According to HSE06 with independent particles, at long wavelengths, NaLaPt₂O₆ (R3) has a static birefringence Δn (HSE06, IPA) of 0.133 and a static refractive index (HSE06, independent-particle approximation) of 2.21.